Si-terminated La2SiO5(010)/CuPd(110) interface / r2SCAN+rVV10 with HSE06 band edges / φBn: 2.58 eV
Ta2O5(100)/Pb(001) interface / r2SCAN+rVV10 with HSE06 band edges / φBn: 0.41 eV
Ta0.7Al0.3O2.2 gate dielectric on 4H-SiC / r2SCAN with hybrid band edges (remark: a learned potential made the glass; this method failed a lab check: barrier for electrons) / conduction band discontinuity (Ta0.7Al0.3O2.2 relative to 4H-SiC): 0.314 eV
Im-3m Fe(110) on 6H SiC(0001)B / r2SCAN+rVV10 with HSE06 band edges (remark: this method failed a lab check: a barrier's change between two metals on one substrate) / φBn: 0.94 eV / φBp: 1.98 eV
Mg2Ta2O7 gate dielectric on 4H-SiC / r2SCAN with hybrid band edges (remark: a learned potential made the glass; this method failed a lab check: barrier for electrons) / conduction band discontinuity (Mg2Ta2O7 relative to 4H-SiC): 0.612 eV
AlSb(001) contacted by HfNi2Si2 / r2SCAN with HSE06 band edges (remark: this method failed its lab check) / φBn: 0.93 eV / φBp: 0.64 eV
Cd(0001) on Y2SiO5(001) (X2 oxyorthosilicate structure) / r2SCAN+rVV10 with HSE06 band edges / φBn: 2.90 eV
Bi2O3(−101)/Ni(111) interface / r2SCAN+rVV10 with HSE06 band edges / φBn: 1.46 eV
Si(001) contacted by EuSi2 / r2SCAN with HSE06 band edges / φBn: 0.505 eV / φBp: 0.614 eV
6H-SiC(000-1) contacted by Rh2Sn / r2SCAN with HSE06 band edges (remark: this method failed its lab check) / φBn: 0.77 eV / φBp: 2.14 eV
WC(10-10)/CuCrO2(1-102) / r2SCAN+rVV10 with HSE06 band edges (remark: this method failed a lab check: a barrier's change between two metals on one substrate) / φBn: 2.33 eV / φBp: 0.93 eV
Ca(110)/AlGaN2(100) [wurtzite (11-20)] / r2SCAN+rVV10 with HSE06 band edges (remark: this method failed a lab check: a barrier's change between two metals on one substrate) / φBn: 1.85 eV / φBp: 2.53 eV
CdSe(0001) contacted by In / r2SCAN with HSE06 band edges (remark: this method failed a lab check: a barrier's change between two contacts on one III–V crystal; this method failed a lab check: a barrier's change between two nitrides or other such compounds on Si or Ge) / φBn: -0.0873 eV / φBp: 1.50 eV
YGe(001)/LaTaO4(100) / r2SCAN+rVV10 with HSE06 band edges (remark: this method failed a lab check: a barrier's change between two metals on one substrate) / φBn: 0.289 eV / φBp: 4.71 eV
P63/mmc Ti(0001) on R3m InSe(0001) / r2SCAN+rVV10 with HSE06 band edges (remark: this method failed a lab check: a barrier's change between two metals on one substrate) / φBn: 0.823 eV / φBp: 0.301 eV
Ga2AsSb(110) contacted by Mo2C / r2SCAN with HSE06 band edges (remark: this method failed a lab check: a barrier's change between two contacts on one III–V crystal; this method failed a lab check: a barrier's change between two nitrides or other such compounds on Si or Ge) / φBn: 0.06 eV / φBp: 0.35 eV